Computed values

At the r²SCAN level, Pd1 Sc3 Zn2 in P-3m1 shows a ⟨q_Bader⟩(Sc) of 1.51 e, a ⟨q_Bader⟩(Pd) of -1.97 e and a ⟨q_Bader⟩(Zn) of -1.28 e.